Ba3Sc2O5Te (space group P4/mmm) was studied in r2SCAN, harmonic, where its upper-to-lower edge frequency ratio of the lowest phonon band gap (r2SCAN, 1 if no gap) equals 1.15, its DFT-r2SCAN zero point energy equals 45.6 meV atom⁻¹ and its S_vib(298 K, r2SCAN) equals 315 J/(mol K).
Pt8Si2B (space group C2/m) was studied in DFT (r2SCAN), where its energy above hull (E_hull) equals 60 meV atom⁻¹, its cohesive energy of the solid equals 6.01 eV/atom, its electronic DOS g(EF) equals 0.33 per eV per atom, its bare electronic specific heat coefficient γ equals 8.7 mJ/(mol K²), its ρ equals 16.23 g cm⁻³ and its DFT+SOC formation energy equals -0.429 eV/atom.
ScMgRh2 (space group Fm-3m) was studied in DFT (r2SCAN), where its energy above hull (E_hull) equals 0.0 meV atom⁻¹, its cohesive energy of the solid equals 4.99 eV/atom, its electronic DOS g(EF) equals 0.41 per eV per atom, its bare electronic specific heat coefficient γ equals 3.88 mJ/(mol K²) and its ρ equals 7.32 g cm⁻³.
Within DFT (r2SCAN), VPN3 (space group Amm2) is found to have an energy above hull (E_hull) of 61 meV atom⁻¹, a cohesive energy of the solid of 5.19 eV/atom, an electronic DOS g(EF) of 0.14 per eV per atom, a bare electronic specific heat coefficient γ of 1.65 mJ/(mol K²) and a ρ of 3.35 g cm⁻³.
Ru3Ga2Ge (space group Cmmm) was studied in DFT (r2SCAN), where its energy above hull (E_hull) equals 0.0 meV atom⁻¹, its cohesive energy of the solid equals 5.06 eV/atom, its electronic DOS g(EF) equals 0.68 per eV per atom, its bare electronic specific heat coefficient γ equals 9.66 mJ/(mol K²) and its ρ equals 10.57 g cm⁻³.
Within PBEsol+DMFT, Ni5AuSn6 (space group R-3) is found to have a γ of 14.08 mJ/(mol K²).
Within PBEsol+DMFT, Pt2Rh2CuAl3 (space group Pmmm) (3 + 3 superlattice) is found to have a γ of 5.024 mJ/(mol K²).
GaAl2SbAs2 (space group Imm2) was studied in DFT (PBEsol), where its lowest optical phonon frequency at Γ (imaginary shown as negative) equals 66.92 1/cm, its linear CTE α_avg (300 K) equals 4.638 ppm/°C, its Grüneisen parameter at room temperature equals 0.589, its molar heat capacity at constant pressure and 300 K equals 136.68 J/(mol K) and its third-law entropy at 298.15 K equals 188.88 J/(mol K).
Mo2NiIr (space group Pmm2) was studied in DFT (r2SCAN), where its energy above hull (E_hull) equals 34 meV atom⁻¹, its cohesive energy of the solid equals 5.91 eV/atom, its electronic DOS g(EF) equals 0.68 per eV per atom, its bare electronic specific heat coefficient γ equals 6.44 mJ/(mol K²), its ρ equals 13.19 g cm⁻³ and its DFT+SOC formation energy equals -0.155 eV/atom.
D023 MnPd3 (space group I4/mmm) was studied in DFT (r2SCAN), where its energy above hull (E_hull) equals 0.0 meV atom⁻¹, its cohesive energy of the solid equals 4.25 eV/atom, its electronic DOS g(EF) equals 0.77 per eV per atom, its bare electronic specific heat coefficient γ equals 7.28 mJ/(mol K²) and its ρ equals 10.46 g cm⁻³.
CaPd3In6 (space group P21/m) was studied in DFT (r2SCAN), where its energy above hull (E_hull) equals 71 meV atom⁻¹, its cohesive energy of the solid equals 3.39 eV/atom, its electronic DOS g(EF) equals 0.35 per eV per atom, its bare electronic specific heat coefficient γ equals 8.3 mJ/(mol K²) and its ρ equals 7.97 g cm⁻³.
Sr2PdCu2 (space group C2/c) was studied in DFT (r2SCAN), where its energy above hull (E_hull) equals 90 meV atom⁻¹, its cohesive energy of the solid equals 3.30 eV/atom, its electronic DOS g(EF) equals 0.48 per eV per atom, its bare electronic specific heat coefficient γ equals 5.60 mJ/(mol K²) and its ρ equals 5.94 g cm⁻³.
Pt2InAl (space group Pmmm) was studied in DFT (r2SCAN), where its energy above hull (E_hull) equals 101 meV atom⁻¹, its cohesive energy of the solid equals 5.10 eV/atom, its electronic DOS g(EF) equals 0.26 per eV per atom, its bare electronic specific heat coefficient γ equals 2.40 mJ/(mol K²), its ρ equals 13.72 g cm⁻³ and its DFT+SOC formation energy equals -0.731 eV/atom.
Within DFT (r2SCAN), Mg4Pd2Sn5 (space group P2/m) is found to have an energy above hull (E_hull) of 81 meV atom⁻¹, a cohesive energy of the solid of 3.14 eV/atom, an electronic DOS g(EF) of 0.37 per eV per atom, a bare electronic specific heat coefficient γ of 9.5 mJ/(mol K²), a ρ of 6.34 g cm⁻³ and a DFT+SOC formation energy of -0.288 eV/atom.
Within r2SCAN, quasi-harmonic to first order, at constant pressure, with the electrons' part, if any, Si7C (space group P-43m) is found to have a r2SCAN-calculated heat capacity Cp at room temperature of 152.0 J/(mol K).
Within PBEsol+DMFT, Lu3TiO (space group Pm-3m) is found to have a γ of 20.835 mJ/(mol K²).